Within r²SCAN, trigonal Al2K2As2O7 in P-3m1 is found to have an E_form of -2.3 eV/atom. the tetragonal Ir5Cr(110) surface in P4/mmm (3.8 Å film) was studied in GGA-PBEsol, where its electron work function equals 5.6 eV.